Calculated properties

Q: What does DFT (r2SCAN) give for Ba [Im-3m]?
A: The unit cell volume (2 atoms) is 129.6 Å³.

Task: estimate the DFT (LDA) result for Pb6SeS2Te3 [P31m].
Answer: unit cell volume (12 atoms) 444.9 Å³

Q: What does DFT (r2SCAN) give for GdTiMoN<sub>4</sub> [C2/m, #12]?
A: The unit cell volume is 316.1 Å³ and the number of formula units Z is 4.

Task: estimate the r2SCAN+rVV10 result for MnPdO<sub>4</sub> [P-1, #2].
Answer: unit-cell volume (6 atoms) 64.92 Å³